Simulation summary

crystal; space group; functional; result
SnGeO4; Pmn21, No. 31; MACE-MPA-0+D3(BJ) (machine-learned potential); "unit-cell volume 131.4 Å³; number of atoms in the cell 12; volume per atom 10.95 Å³"
Zn5Se4S; R3m, No. 160; DFT (r2SCAN); "unit cell volume (hexagonal axes) 663.0 Å³; number of formula units Z 3"